DFT results

Formula, Symmetry, System, Functional, Result
HP2-silicon disulfide, -, "sulfur on the silicon site, site 4e at 0.2 0.13 0.66", r2SCAN with HSE06 band edges, "PL FWHM (300 K, hole capture, initial charge -1) 0.55 eV"
cubic perovskite CsCaF3, Pm-3m, Ca on Cs's site, r2SCAN with HSE06 band edges, "PL FWHM (300 K, hole capture, initial charge 0) 0.77 eV"